DFT results

We ran PBEsol+SOC on trigonal Sm2CN2O2 [P-3m1, #164] (remark: other calculations of this phase find no net moment) and found that its total magnetic moment is 9.92 μB/formula unit.
We ran DFT-r2SCAN on hexagonal ZrNi6Zn [P-6m2, #187] (remark: another spin order may be lower) and found that its total magnetic moment is 0.70 μB/formula unit.
We ran r2SCAN+U+rVV10 on orthorhombic manganese orthovanadate (remark: the magnetic order is undecided) and found that its total magnetic moment is 5.00 μB/formula unit.
When monoclinic TiTe5 [P2/m, #10] is calculated with r2SCAN+rVV10, the total magnetic moment is 0.00 μB/formula unit.
We ran r2SCAN+rVV10 on KNaCaHgBiP [Pmc21] and found that its total magnetic moment is 0.00 μB/formula unit.
When hexagonal ZrFe3 [P63/mmc, #194] is calculated with DFT-r2SCAN, the total magnetic moment is 6.0 μB/formula unit.
When cubic Ba2MgIrO6 [Fm-3m, #225] is calculated with PW91 (remark: other calculations of this phase find no net moment), the total magnetic moment is 2.70 μB/formula unit.
When cubic TaCo [Pm-3m, #221] is calculated with mTASK (remark: not the ground state), the total magnetic moment is 1.87 μB/formula unit.
When orthorhombic Co2NiAg2CuAl6 [Pmm2, #25] is calculated with DFT-PBE (remark: another spin order may be lower), the total magnetic moment is 0.92 μB/formula unit.
We ran DFT-r2SCAN on hexagonal americium(III) chloride [P63/m, #176] and found that its total magnetic moment is 6.0 μB/formula unit.
We ran r2SCAN+D4 on tetragonal TbBi2O4Br [P4/mmm, #123] (remark: 4f moments left out) and found that its total magnetic moment is 0.00 μB/formula unit.
We ran r2SCAN0 on triclinic SrSc7In7TiF48 [P1, #1] and found that its total magnetic moment is 0.00 μB/formula unit.
We ran DFT-r2SCAN on pyrochlore Ca2Ir2O7 and found that its total magnetic moment is 0.91 μB/formula unit.
When TiW2Re [F-43m] is calculated with DFT-r2SCAN, the total magnetic moment is 0.00 μB/formula unit.
We ran r2SCAN+rVV10 on monoclinic CsRb2TlNd4Te8 [C2/m, #12] (remark: 4f moments left out) and found that its total magnetic moment is 0.00 μB/formula unit.
When YTiVO6 [P21/c] is calculated with DFT-r2SCAN, the total magnetic moment is 0.00 μB/formula unit.
We ran DFT-HSE06 on V2WMoTe8 [P-6m2] (remark: another spin order may be lower) and found that its total magnetic moment is 2.00 μB/formula unit.
We ran DFT-r2SCAN on hexagonal CoNiPt2 [P-6m2, #187] (remark: doubtful: two programs disagree under PBEsol; another spin order may be lower) and found that its total magnetic moment is 3.51 μB/formula unit.
When triclinic FeVSi22O48 [P1, #1] is calculated with DFT-r2SCAN (remark: the magnetic order is undecided), the total magnetic moment is 5.00 μB/formula unit.
We ran HSEsol on ThCr2Si2-type BaCu2S2 and found that its total magnetic moment is 0.00 μB/formula unit.
We ran DFT-r2SCAN on cubic Ta6VPt [Pm-3, #200] and found that its total magnetic moment is 0.00 μB/formula unit.
We ran DFT-r2SCAN on cubic Mn2VAl [Fm-3m, #225] and found that its total magnetic moment is 4.18 μB/formula unit.
When orthorhombic nickel germanide [Pnma, #62] is calculated with DFT-r2SCAN, the total magnetic moment is 0.00 μB/formula unit.
When cubic BeAlB3O7 [P-43m, #215] is calculated with DFT-r2SCAN, the total magnetic moment is 0.00 μB/formula unit.
We ran DFT-r2SCAN on Heusler TiCo2Sn and found that its total magnetic moment is 2.00 μB/formula unit.
When tetragonal Hf2Fe2Ir2GaAl [P-4m2, #115] is calculated with DFT-r2SCAN, the total magnetic moment is 0.00 μB/formula unit.
When monoclinic BaMn7O12 [Pm, #6] is calculated with DFT-r2SCAN, the total magnetic moment is 1.0 μB/formula unit.
We ran DFT-r2SCAN on orthorhombic Nb2Ni3CdSn3 [Imm2, #44] and found that its total magnetic moment is 0.00 μB/formula unit.
We ran HSE06+D3 on Mn2O3 [Pbca] (remark: in its own antiferromagnetic order) and found that its total magnetic moment is 0.00 μB/formula unit.
We ran DFT-r2SCAN on tetragonal Pt4Si [P4/nmm, #129] and found that its total magnetic moment is 0.00 μB/formula unit.
When orthorhombic chromium ferrite [Imma, #74] is calculated with DFT-r2SCAN, the total magnetic moment is 2.87 μB/formula unit.
We ran r2SCAN+rVV10 on tetragonal Mg2HgZnTe4 [I-42m, #121] and found that its total magnetic moment is 0.00 μB/formula unit.